Computed values

## YCuSnSe3 in Cmcm
r²SCAN results
average Bader charge of Y: 1.92 e
average Bader charge of Cu: 0.28 e
average Bader charge of Sn: 1.04 e
average Bader charge of Se: -1.08 e

## Ru2Si(001) on SrTiO3(110)
r2SCAN+rVV10 with HSE06 band edges results
remark: this method failed a lab check: a barrier's change between two metals on one substrate
Ec − EF at the interface: 0.29 eV
EF − Ev at the interface: 3.05 eV

## Zr-Co-Rh-Sn compound ZrCoRhSn in F-43m
r²SCAN results
minimum Co–Sn interatomic distance: 2.78 Å
minimum Zr–Co interatomic distance: 2.78 Å
minimum Zr–Rh interatomic distance: 2.78 Å

## copper gold aluminum telluride (CuAuAl2Te4) in I-4
r2SCAN + spin-orbit coupling results
intrinsic thermopower at 600 K with a scattering rate proportional to the density of states: -968 μV/K
intrinsic thermopower at 900 K with a scattering rate proportional to the density of states: -643 μV/K

## tantalum iron ruthenium boride (Ta2FeRu5B2) in P4/mbm
r²SCAN results
electronic density of states N(EF) with SO coupling: 0.33 per eV per atom
E_coh (SOC): 6.74 eV atom⁻¹

## Cd3BeS4 in P-43m, Li on Be's site
HSE results
charge-state transition level (-/+) referenced to the VBM: 0.37 eV
charge-state transition level (-/+) under the CBM: 2.38 eV

## barium rhodium zinc nitride (Ba2RhZnN) in P4/mmm
r2SCAN+rVV10 results
volume: 24.8 Å³/atom

## scandium bismuth sulfide (Sc3BiS2) in Immm
DFT-LDA results
remark: doubtful: it includes the strain energy of another functional's geometry
heat of formation: -1.62 eV atom⁻¹

## amorphous Si0.66Zr0.19La0.15O1.497N0.285
r2SCAN+rVV10 results
remark: a learned potential made the glass
κ_min (Cahill-Pohl, 300 K): 1.0 W/m·K
high-temperature limit of the Cahill-Pohl minimum thermal conductivity: 1.1 W/m·K
compressional wave velocity: 5.56 km/s
S-wave velocity: 3.04 km/s

## LaYGa2O6 in Pmc21, at 300 K
r²SCAN results
median phonon mean free path for heat conduction: 41 nm
median group speed of heat-conducting phonon modes: 3.3 km/s
τ_median of heat-conducting phonons: 10 ps

## Sb(0001)/PtO2(110)
r2SCAN+rVV10 results
remark: this method failed a lab check: work of separation
work per unit area to separate the interface into two free surfaces: 1.64 J m⁻²

## calcium vanadium oxide (CaV3O5) in P21/m
HSE results
max. abs. magnetic moment per V atom (within atomic spheres): 2.06 Bohr magnetons

## Ca4Te3S in P2/c
r2SCAN+rVV10 results
electron effective mass at 3° from [101]: 0.37 m_e
electron effective mass me* along the b direction: 0.39 m_e
electron effective mass at 3° from [10−1]: 0.41 m_e

## CdxZn1−xGeP2 (x = 0.375) in I-42d, random mixed crystal
r²SCAN results
heat of formation: -0.23 eV atom⁻¹

## barium yttrium telluride (BaY2Te4) in Cmcm, temperature: 600 K
r2SCAN+rVV10 results
frequency at 50% cumulative lattice thermal conductivity: 45 cm⁻¹
frequency at 90% cumulative lattice thermal conductivity: 117 cm⁻¹

## Eu4Ge3Si in Pmm2, 151Eu Mössbauer spectrum
r²SCAN results
average isomer shift relative to EuF3: -8.1 mm/s

## amorphous Ag11Se60S29 (at.%)
r2SCAN+rVV10 results
remark: a learned potential made the glass
density ρ: 4.25 g/cc

## ZrBr4 (zirconium tetrabromide) in P2/c
MACE-MPA-0+D3(BJ) (machine-learned potential) results
heat of formation: -1.71 eV atom⁻¹
measured: ZrBr4 (cubic, Pa-3): formation enthalpy = -759.8 kJ/mol, or -1.575 eV/atom (298 K)

## K2LiMnBr5 in Cmc21
HSE results
theoretical direct band gap: 4.97 eV

## RbAcAu2Sb2 in P-3m1
r2SCAN+rVV10 results
ħω_p (intraband, unscreened): 1.65 eV
smallest principal Drude plasma energy ħω_p: 0.16 eV
lowest plasmon energy: 11.44 eV
total solar absorptance of an opaque surface: 60 %
visible light transmission (VLT) through a 10 nm film: 46 %
spectral width of the indefinite-permittivity range: 0.00 eV

## Ca2(PO4)Cl in Pbcm, at 600 K
r²SCAN results
lattice thermal conductivity along the a axis within a single 100 nm grain: 1.3 W/m·K
phonon thermal conductivity in the b direction inside one 100 nm grain: 2.1 W/m·K
intragrain lattice thermal conductivity along c for a grain size of 100 nm: 1.5 W/m·K

## PbO (lead(II) oxide) in Pnma, 2D slab, 1L
rev-vdW-DF2 results
energy of cleavage: 0.28 J m⁻²

## Hg1 P1 Sb1 in P3m1
rev-vdW-DF2 results
heat of formation: 0.11 eV atom⁻¹

## Ho-Mg-Sn compound HoMgSn in I4/mmm, (101) face, top layer Ho, then Sn
r²SCAN results
workfunction: 2.94 eV

## Cmcm LaRh(010) on Pm-3m LaAlO3(110)
r2SCAN+rVV10 results
remark: this method failed a lab check: work of separation
work per unit area to separate the interface into two free surfaces: 1.05 J m⁻²

## Al2 Co1 Cu1 Ir2 Zr2 in P-4m2
r²SCAN results
density of states at the Fermi energy: 0.47 per eV per atom

## thortveitite (scandium disilicate) in C2/m, temperature: 300 K
r²SCAN results
third-order force as a percentage of the second-order force for classical thermal displacements: 13
percent 4-phonon contribution to τ⁻¹ of heat-carrying phonons: 15
wave-like tunneling share of κL in percent: 4

## clinopyroxene ZnSiO3 in C2/c, neutral O vacancy, site 8f at 0.12 0.26 0.13, O-rich
r²SCAN results
E_form: 5.21 eV

## Ba-Ca-Pt compound BaCa2Pt9 in R-3m
r²SCAN results
PDOS(EF) of barium 5d orbitals per eV per atom of Ba: 0.17
PDOS(EF) of calcium 3d orbitals per eV per atom of Ca: 0.082
PDOS(EF) of platinum 5d orbitals per eV per atom of Pt: 0.47

## cesium potassium magnesium chloride (CsKMgCl4) in Pnma
r²SCAN results
bulk modulus B: 10 GPa

## Cs1 F6 Ga3 O6 Se2 in P63mc
r²SCAN results
mean onsite force constant of the cesium atoms: 25 N/m
mean onsite force constant of the gallium atoms: 324 N/m
mean onsite force constant of the selenium atoms: 580 N/m
mean onsite force constant of the oxygen atoms: 260 N/m
mean onsite force constant of the fluorine atoms: 129 N/m

## BaZrF6 (barium hexafluorozirconate) in Cmme, interstitial barium (Ba_i)
r2SCAN with HSE06 band edges results
remark: further charges may be stable
number of unpaired electrons in the +2 charge state: 0.00
number of unpaired electrons in the +1 charge state: 1